r2SCAN meta-GGA gives CaIr$_3$Si$_7$ (space group R-3c, rhombohedral) an interband contribution to ε$_2$ at 3 eV of 18 and an interband contribution to ε$_2$ at 5 eV of 17. r2SCAN+rVV10 gives BiCrSe2 (space group R-3m) an interband contribution to ε$_2$ at 0.5 eV of 0.41, an interband contribution to ε$_2$ at 0.75 eV of 1.9, an interband contribution to ε$_2$ at 1 eV of 3.8, an interband contribution to ε$_2$ at 1.25 eV of 7.6, an interband contribution to ε$_2$ at 1.5 eV of 10 and an interband contribution to ε$_2$ at 2 eV of 15. r2SCAN meta-GGA predicts that Cu2GaAlS4 (space group I-42m) has an EFG V$_{zz}$ (S) of 6.85 ×10²¹ V/m², an electric field gradient asymmetry η at the sulfur nucleus of 0.93, a S quadrupolar coupling constant C$_Q$ (absolute value) of 11.5 MHz and a highest-frequency S NQR line of 6.52 MHz. PET-OMat-S+D3(BJ) (machine-learned potential) predicts that ordered Ba$_{0.5}$Ca$_{0.5}$I$_{0.25}$Br$_{1.75}$ (space group Cm, monoclinic) has a lowest zone-center optical phonon frequency (negative if imaginary) of 11.44 cm-1. r2SCAN+SOC predicts that holes in MgInF5 (space group C2/c) (remark: The holes are so heavy that they may hop rather than move in bands, which the calculation assumes) has a (PF/τ)_max (300 K) of 13 ×10¹⁰ W/(m K² s), a (PF/τ)_max (600 K) of 15 ×10¹⁰ W/(m K² s) and a (PF/τ)_max (900 K) of 15 ×10¹⁰ W/(m K² s). r2SCAN+rVV10 with HSE06 band edges gives interstitial Ac in AcCl3 (space group P63/m) (in the growth that favours it most) a formation energy with the Fermi level at midgap of -3.93 eV. vdW-DF-cx predicts that MoRh (space group Cmmm, orthorhombic) has a density of states within about 0.2 eV of the Fermi energy of 0.929 states/eV per atom and an average Fermi velocity of 3.477 10⁵ m/s. r2SCAN+SOC gives MnO$_4$V (space group Pc, monoclinic) an orbital moment μ$_L$ of V for b-axis magnetisation of -0.004 μ_B.